{"formula": "ScMoNi6", "sg": "Pmm2", "xc": "DFT (r2SCAN)", "lightness (L*)": 82, "a* value": 1, "b*": 1, "chroma in the CIE L*a*b* colour space": 1}
{"formula": "Y2CBr2", "sg": "P-3m1", "xc": "r2SCAN+rVV10", "conduction-band density-of-states effective mass [m_e]": 1.6, "N_c at 300 K [cm⁻³]": 5.2e+19, "E_CB2 − E_CB1 [eV]": 3.23, "m_h* [m_e]": 2.1, "valence band DOS mass [m_e]": 5.6, "valence band effective density of states N_v at 300 K [cm⁻³]": 3.3e+20}